According to PBEsol, tetragonal Cs2AuH5 (I4mm) has an εs of 6.4.
According to r2SCAN+rVV10, rhombohedral BaTiF6(01-12) covered by tetragonal Nb5Ge3(110) has a minimum distance across the interface d_min of 2.08 Å and an interface dipole Δ of -0.11 eV.
At the r2SCAN+U level, FeAlO3 (R-3) shows a nearest-neighbour bond length d(Al–O) of 1.87 Å and a nearest-neighbour bond length d(Fe–O) of 1.95 Å.
According to r2SCAN with spin–orbit coupling, orthorhombic Ca3AlAs3 (Pnma) (remark: The undoped crystal's own electrons and holes change the coefficient by 10 μV/K or more up to 10¹⁸ per cm³ at 900 K, and the second set's often at heavier doping and lower temperature too. Those values hang on the gap, and on giving electrons and holes the same relaxation time. r2SCAN usually makes a gap too narrow. HSE06 gives these bands a gap of 1.26 eV) has an undoped electrical conductivity over relaxation time at 600 K of 0.00022 ×10¹⁸ per Ω m s and an undoped electrical conductivity over relaxation time at 900 K of 0.012 ×10¹⁸ per Ω m s.